Simulation summary

CdI2-type H$_2$ZnO$_2$, 2D sheet, 2-layer slab by PBE+D3(BJ) => cleavage energy 0.59 J m-2
ordered Hf$_{0.5}$Zr$_{0.5}$S$_2$ (C2/m), 2D sheet, thickness 1 layer by PET-OMAD-S+D3(BJ) (machine-learned potential) => cleavage energy 0.67 J m-2